{"compound": "LaBiO2Cl2", "space_group": "P4mm, tetragonal", "method": "DFT-r2SCAN", "nearest neighbours (Bi–O) [Å]": 2.31, "nearest neighbours (La–O) [Å]": 2.41, "nearest neighbours (La–Cl) [Å]": 3.07}
{"compound": "SrPtBi3", "space_group": "Pmn21, orthorhombic", "method": "r2SCAN+rVV10", "nearest neighbours (Pt–Bi) [Å]": 2.73, "nearest neighbours (Sr–Pt) [Å]": 3.23}
{"compound": "La5Ge2Si", "space_group": "I4/mcm, tetragonal", "method": "DFT-r2SCAN", "nearest neighbours (Ge–Ge) [Å]": 2.77, "nearest neighbours (La–Ge) [Å]": 3.13, "nearest neighbours (La–Si) [Å]": 3.31}
{"compound": "Ag3Co2Br8", "space_group": "C2/m", "method": "r2SCAN+U+rVV10", "nearest neighbours (Co–Br) [Å]": 2.40, "nearest neighbours (Ag–Br) [Å]": 2.67}
{"compound": "Ag3OsI2F6", "space_group": "C2/m, monoclinic", "method": "DFT-r2SCAN", "nearest neighbours (Os–F) [Å]": 1.89, "nearest neighbours (Ag–I) [Å]": 2.70}
{"compound": "V4AlC2P", "space_group": "P-6m2", "method": "DFT-r2SCAN", "nearest neighbours (V–C) [Å]": 2.01, "nearest neighbours (V–P) [Å]": 2.38, "nearest neighbours (V–Al) [Å]": 2.74}
{"compound": "LaPd6Al4", "space_group": "P-6m2, hexagonal", "method": "DFT-r2SCAN", "nearest neighbours (Pd–Al) [Å]": 2.52, "nearest neighbours (La–Pd) [Å]": 3.21}
{"compound": "SrVF5", "space_group": "C2/c", "method": "r2SCAN+U", "nearest neighbours (V–F) [Å]": 1.89, "nearest neighbours (Sr–F) [Å]": 2.38}
{"compound": "C7H9CuNO7P2", "space_group": "P-1, triclinic", "method": "r2SCAN+rVV10", "nearest neighbours (Cu–O) [Å]": 1.93}
{"compound": "Nb3P2", "space_group": "Pnma, orthorhombic", "method": "DFT-r2SCAN", "nearest neighbours (Nb–P) [Å]": 2.48}
{"compound": "YScNi4", "space_group": "F-43m, cubic", "method": "DFT-r2SCAN", "nearest neighbours (Ni–Ni) [Å]": 2.46, "nearest neighbours (Sc–Ni) [Å]": 2.90, "nearest neighbours (Y–Ni) [Å]": 2.90}
{"compound": "Hf2NbC2", "space_group": "C2/c, monoclinic", "method": "DFT-r2SCAN", "nearest neighbours (Nb–C) [Å]": 2.15, "nearest neighbours (Hf–C) [Å]": 2.26}
{"compound": "Fr2RbPdF6", "space_group": "I4/mmm, tetragonal", "method": "DFT-r2SCAN", "nearest neighbours (Pd–F) [Å]": 1.97, "nearest neighbours (Rb–F) [Å]": 2.67, "nearest neighbours (Fr–F) [Å]": 3.28}
{"compound": "BaAu2(SO4)4", "space_group": "C2/m, monoclinic", "method": "DFT-r2SCAN", "nearest neighbours (S–O) [Å]": 1.44, "nearest neighbours (Au–O) [Å]": 2.00, "nearest neighbours (Ba–O) [Å]": 2.72}
{"compound": "Tl2AgInF6", "space_group": "Fm-3m", "method": "DFT-r2SCAN", "nearest neighbours (In–F) [Å]": 2.07, "nearest neighbours (Ag–F) [Å]": 2.37, "nearest neighbours (Tl–F) [Å]": 3.15}
{"compound": "C7H4OBr2", "space_group": "P21/m, monoclinic", "method": "r2SCAN+rVV10", "nearest neighbours (C–H) [Å]": 1.08, "nearest neighbours (C–O) [Å]": 1.23, "nearest neighbours (C–C) [Å]": 1.37, "nearest neighbours (C–Br) [Å]": 1.90}
{"compound": "SrYPt2", "space_group": "Pmn21, orthorhombic", "method": "DFT-r2SCAN", "nearest neighbours (Pt–Pt) [Å]": 2.86, "nearest neighbours (Y–Pt) [Å]": 2.90, "nearest neighbours (Sr–Pt) [Å]": 3.13}
{"compound": "YMg14Sn", "space_group": "Amm2", "method": "DFT-r2SCAN", "nearest neighbours (Mg–Mg) [Å]": 3.11, "nearest neighbours (Mg–Sn) [Å]": 3.15, "nearest neighbours (Y–Sn) [Å]": 3.16}
{"compound": "Hf2TaNi", "space_group": "P4/mmm, tetragonal", "method": "DFT-r2SCAN", "nearest neighbours (Hf–Ni) [Å]": 2.74, "nearest neighbours (Hf–Ta) [Å]": 3.03}
{"compound": "NaEuIrH6", "space_group": "F-43m, cubic", "method": "DFT-r2SCAN", "nearest neighbours (Ir–H) [Å]": 1.67, "nearest neighbours (Eu–H) [Å]": 2.61, "nearest neighbours (Na–H) [Å]": 2.61}
{"compound": "Cs2Te3", "space_group": "Cmc21", "method": "r2SCAN+rVV10", "nearest neighbours (Te–Te) [Å]": 2.80, "nearest neighbours (Cs–Te) [Å]": 3.80}
{"compound": "KZnCrTe3", "space_group": "P21/m", "method": "r2SCAN+rVV10", "nearest neighbours (Zn–Te) [Å]": 2.58, "nearest neighbours (Cr–Te) [Å]": 2.72, "nearest neighbours (K–Te) [Å]": 3.49}
{"compound": "Sr2Pt3AgSi4", "space_group": "P-4m2, tetragonal", "method": "DFT-r2SCAN", "nearest neighbours (Pt–Si) [Å]": 2.46, "nearest neighbours (Ag–Si) [Å]": 2.55, "nearest neighbours (Sr–Si) [Å]": 3.27}
{"compound": "Ni5S8", "space_group": "F-43m, cubic", "method": "DFT-r2SCAN", "nearest neighbours (Ni–S) [Å]": 2.18}
{"compound": "HgAuO2", "space_group": "P-1", "method": "DFT-r2SCAN", "nearest neighbours (Au–O) [Å]": 2.00, "nearest neighbours (Hg–O) [Å]": 2.12}
{"compound": "CrNi2Pt", "space_group": "P4/mmm", "method": "DFT-r2SCAN", "nearest neighbours (Cr–Ni) [Å]": 2.59, "nearest neighbours (Ni–Pt) [Å]": 2.59}
{"compound": "C14H12Cl2N2O", "space_group": "P-1, triclinic", "method": "r2SCAN+rVV10", "nearest neighbours (C–H) [Å]": 1.08, "nearest neighbours (C–O) [Å]": 1.23, "nearest neighbours (C–N) [Å]": 1.32, "nearest neighbours (C–C) [Å]": 1.37, "nearest neighbours (C–Cl) [Å]": 1.73}
{"compound": "NiRu2Ir3", "space_group": "P21/m", "method": "DFT-r2SCAN", "nearest neighbours (Ru–Ir) [Å]": 2.61, "nearest neighbours (Ni–Ir) [Å]": 2.65}
{"compound": "FrPaAs2", "space_group": "R-3m", "method": "r2SCAN+rVV10", "nearest neighbours (Pa–As) [Å]": 2.85, "nearest neighbours (Fr–As) [Å]": 3.74}
{"compound": "CaNb2F11", "space_group": "Ibam", "method": "DFT-r2SCAN", "nearest neighbours (Nb–F) [Å]": 1.94, "nearest neighbours (Ca–F) [Å]": 2.33}
{"compound": "Ti2Nb2GaC3", "space_group": "P63/mmc, hexagonal", "method": "DFT-r2SCAN", "nearest neighbours (Ti–C) [Å]": 2.11, "nearest neighbours (Nb–C) [Å]": 2.23, "nearest neighbours (Ti–Ga) [Å]": 2.80}
{"compound": "Sr3Zn2In2Ge4", "space_group": "P-3m1, trigonal", "method": "DFT-r2SCAN", "nearest neighbours (Zn–Ge) [Å]": 2.55, "nearest neighbours (In–Ge) [Å]": 2.69, "nearest neighbours (Sr–Ge) [Å]": 3.21}